DFT results

## hexagonal dilithium peroxide, substitutional nitrogen on the oxygen site
HSE06 hybrid DFT results
(+1/0) donor level above the valence band: 1.02 eV
(+1/0) donor level below the conduction band: 3.42 eV
(0/−1) acceptor level above the valence band: 3.24 eV
(0/−1) acceptor level below the conduction band: 1.20 eV

## PrCuO3 [R-3c, #167]
PBEsol+DMFT results
maximum long-time d-shell magnetic moment in the paramagnetic phase: 0.132 μB
largest instantaneous d-shell moment m_inst: 0.942 μB
mass enhancement m*/m: 1.347